First-principles data

crystal & space group & functional & result \\
\hline
ZnSO₄ & P2₁2₁2₁, No. 19 & HSE06 & cell volume V (24 atoms) 291.1 Å³; volume per atom 12.13 Å³ \\
Pb₅S₂I₆ & C2/m, No. 12 & OFR2 & cell volume V 920.4 Å³; number of formula units Z 2 \\
PbOs₂Ti & Fm3̄m, No. 225 & LDA & cell volume V (16 atoms) 249.8 Å³ \\
ZrS₃ & P2₁/m, No. 11 & r2SCAN+rVV10 & cell volume V (8 atoms) 167.4 Å³ \\
W₄Nb & I4/m, No. 87 & r²SCAN & cell volume V 162.5 Å³; number of atoms in the cell 10; volume per atom 16.25 Å³ \\
TiHf₅N₆ & C2/m, No. 12 & r²SCAN & cell volume V 271.2 Å³; number of atoms in the cell 24 \\
TaNb2N3 & Immm & r²SCAN & cell volume V 128.9 Å³; number of formula units Z 2 \\
PtMnCl₆ & R3̄, No. 148 & r²SCAN & cell volume V (hexagonal axes) 529.9 Å³; number of atoms in the cell 24 \\